Computed values

compound, space group, functional, remark, result
NiVSbO6, Cc, DFT-PBEsol, not the ground state, unit cell volume 489.0 Å³; number of formula units Z 4
HfZr3O8, Immm, DFT-PBE, -, conventional cell volume 312.3 Å³; number of formula units Z 2
Mg2GeSnN4, Pc, DFT-PBE, -, volume of the unit cell 210.5 Å³; number of formula units Z 2; volume per atom 13.16 Å³
ScIrGa2, Cmcm, DFT (r2SCAN), -, unit cell volume 267.3 Å³; number of atoms in the cell 16; volume per atom 16.71 Å³
GdNa2KBr6, P21, DFT (r2SCAN), -, unit-cell volume 634.6 Å³; number of formula units Z 2; volume per atom 31.73 Å³
Sc4MgSnC2, P-6m2, DFT (r2SCAN), -, cell volume (8 atoms) 150.8 Å³; volume per atom 18.85 Å³
ZnBa2Se3, Pnma, r²SCAN+rVV10, -, unit cell volume 707.3 Å³; number of atoms in the cell 24
Bi2CuS4, C2/m, MACE-MPA-0 (machine-learned potential), -, unit cell volume 648.6 Å³; number of atoms in the cell 28
D0a Ni3Mo, -, HSEsol, -, conventional cell volume (Z = 2) 89.05 Å³; volume per atom 11.13 Å³
vacancy-ordered double perovskite SnCs2Br6, -, DFT (r2SCAN), -, unit cell volume (Z = 4) 1323 Å³
HgCuSBr, Pmma, DFT-PBE, -, unit cell volume (16 atoms) 403.3 Å³; volume per atom 25.21 Å³
Hf5Si3B, P63/mcm, DFT (r2SCAN), -, cell volume V (18 atoms) 300.6 Å³
Cd2Ge2As3P, C2, DFT (LDA), -, cell volume V (16 atoms) 380.5 Å³
IrSeI, F-43m, r²SCAN+D4, -, unit cell volume 1288 Å³; number of atoms in the cell 48
TiO2, P42/nmc, DFT (r2SCAN), -, cell volume V (Z = 2) 59.00 Å³; volume per atom 9.834 Å³
Ru4ScB4, I41/acd, DFT (r2SCAN), -, unit cell volume (Z = 8) 804.2 Å³
GaInSbP, R3m, PBE+D3, -, cell volume V (hexagonal axes) 330.6 Å³; number of formula units Z 3
Ti2Ge, I4/mmm, DFT-PBEsol, -, volume of the unit cell 188.7 Å³; number of atoms in the cell 12; volume per atom 15.72 Å³
rock-salt TiC, Fm-3m, GFN1-xTB (tight binding), -, volume of the unit cell 78.38 Å³; number of formula units Z 4; volume per atom 9.798 Å³
NbTl2CsS4, I-42m, r²SCAN+rVV10, -, volume of the conventional unit cell (Z = 2) 488.3 Å³
L12 Pd3Cr, Pm-3m, hybrid DFT (HSE06), not the ground state, volume of the unit cell 60.10 Å³; number of atoms in the cell 4
VTl2HCl6, P21/c, r²SCAN+U+rVV10, -, cell volume V 512.2 Å³; number of formula units Z 2; volume per atom 25.61 Å³
In2O3, Pbca, PET-OMat-S (machine-learned potential), -, cell volume V (Z = 8) 522.2 Å³
Zn8PdSc15O32, C2/m, DFT (r2SCAN), -, volume of the conventional unit cell (112 atoms) 1326 Å³
Tb5Al3, P63/mcm, DFT-PBEsol, -, volume of the conventional unit cell 414.7 Å³; number of formula units Z 2
Ta2TiSi6, C222, DFT-PBE, -, cell volume V 260.9 Å³; number of atoms in the cell 18
C8H7EuO9S, P-1, r²SCAN+rVV10, -, cell volume V 550.7 Å³; number of formula units Z 2
ZnRu2W, Fm-3m, DFT-PBEsol, -, cell volume V 221.8 Å³; number of formula units Z 4; volume per atom 13.86 Å³
ZrSeS2, Pm, rev-vdW-DF2, -, unit cell volume 177.3 Å³; number of atoms in the cell 8
B2 LaAg, -, DFT-PBE, -, cell volume 56.30 Å³; number of atoms in the cell 2; volume per atom 28.15 Å³
hcp K, -, DFT-PBE, -, volume of the conventional unit cell (2 atoms) 126.8 Å³
La3BiO6, R-3, DFT (r2SCAN), -, unit cell volume (hexagonal axes) 1088 Å³; number of formula units Z 6